Task: estimate the PET-OMAD-S (machine-learned potential) result for trigonal In<sub>2</sub>Al<sub>2</sub>AsP<sub>3</sub> in #156.
Answer: volume of the conventional unit cell 187.5 Å³, number of formula units Z 1 and volume per atom 23.44 Å³

Q: What does r2SCAN give for rhombohedral lithium strontium chromium nitride (Li<sub>3</sub>SrCrN<sub>3</sub>) in #148?
A: The cell volume (hexagonal axes) is 553.9 Å³, the number of formula units Z is 6 and the volume per atom is 11.54 Å³.

Q: What does vdW-DF-cx give for monoclinic ordered Cs<sub>2</sub>Te<sub>0.5</sub>Se<sub>0.5</sub>S<sub>2</sub> in #8?
A: The cell volume (20 atoms) is 677.9 Å³.

Q: What does r2SCAN give for tetragonal ZrHg<sub>2</sub> intermetallic in #139?
A: The conventional cell volume (Z = 2) is 128.2 Å³ and the volume per atom is 21.37 Å³.

Q: What does rigid-ion Morse (force field) give for triclinic CaGe<sub>2</sub>O<sub>5</sub> (remark: doubtful)?
A: The unit-cell volume is 189.1 Å³, the number of formula units Z is 2 and the volume per atom is 11.82 Å³.

Q: What does LDA give for BaZn2O3 in Immm?
A: The conventional cell volume (Z = 2) is 152.2 Å³.

Task: estimate the PBEsol result for cubic IrRhCuGa intermetallic in #216.
Answer: unit cell volume (Z = 4) 209.0 Å³

Task: estimate the r2SCAN result for triclinic lithium beryllium gallium sulfide (LiBe<sub>3</sub>GaS<sub>5</sub>) in #1.
Answer: unit cell volume 163.0 Å³ and number of formula units Z 1

Q: What does r2SCAN+D4 give for zavaritskite (BiOF)?
A: The unit cell volume (6 atoms) is 86.22 Å³.

Task: estimate the r2SCAN result for tetragonal barium lanthanum zinc oxide (BaLa<sub>2</sub>ZnO<sub>5</sub>) in #140.
Answer: conventional cell volume (Z = 4) 552.6 Å³

Task: estimate the PBE result for Hf5ZrN6 in P-62m.
Answer: unit cell volume (12 atoms) 142.1 Å³ and volume per atom 11.84 Å³

Task: estimate the r2SCAN result for trigonal cesium calcium mercury fluoride (Cs<sub>3</sub>CaHg<sub>2</sub>F<sub>9</sub>) in #164.
Answer: unit-cell volume (Z = 1) 284.7 Å³ and volume per atom 18.98 Å³

Q: What does revTPSS give for cubic potassium tantalum oxide (KTaO<sub>3</sub>) in #221?
A: The unit-cell volume is 64.58 Å³ and the number of formula units Z is 1.

Q: What does r2SCAN give for cubic LiCu intermetallic in #221?
A: The cell volume V (Z = 1) is 24.80 Å³.

Task: estimate the SCAN+rVV10 result for monoclinic C<sub>3</sub>H<sub>8</sub>ClNO<sub>4</sub> in #14.
Answer: unit cell volume 586.1 Å³, number of formula units Z 4 and volume per atom 8.619 Å³

Task: estimate the SevenNet-0 (machine-learned potential) result for cubic lithium bismuth oxide (Li<sub>3</sub>BiO<sub>4</sub>) in #217.
Answer: unit-cell volume (Z = 8) 688.2 Å³ and volume per atom 10.75 Å³

Q: What does PBEsol give for ilmenite CdSnO3 in R-3?
A: The unit cell volume (hexagonal axes) is 391.8 Å³ and the number of atoms in the cell is 30.

Q: What does r2SCAN+rVV10 give for monoclinic tungsten sulfide (WS<sub>3</sub>) in #11?
A: The unit cell volume is 157.4 Å³ and the number of atoms in the cell is 8.

Task: estimate the r2SCAN result for MoFe11C4 in P1.
Answer: conventional cell volume 160.6 Å³ and number of atoms in the cell 16

Q: What does r2SCAN give for monoclinic Cu<sub>2</sub>AgZn intermetallic in #6?
A: The unit cell volume (Z = 1) is 53.96 Å³ and the volume per atom is 13.49 Å³.

Task: estimate the PBEsol result for orthorhombic ordered Hf<sub>0.5</sub>Zr<sub>0.5</sub>WRe in #44.
Answer: cell volume V 210.0 Å³ and number of atoms in the cell 12

Q: What does PBEsol give for rhombohedral titanium vanadium carbide (Ti<sub>2</sub>V<sub>2</sub>C<sub>3</sub>) in #160?
A: The conventional cell volume (hexagonal axes, 21 atoms) is 217.6 Å³.

Q: What does r2SCAN give for trigonal barium calcium niobium oxide (Ba<sub>3</sub>CaNb<sub>2</sub>O<sub>9</sub>) in #164?
A: The unit-cell volume (Z = 1) is 221.2 Å³.

Task: estimate the r2SCAN+rVV10 result for Bi2Se3 in P21/m.
Answer: cell volume (Z = 2) 307.9 Å³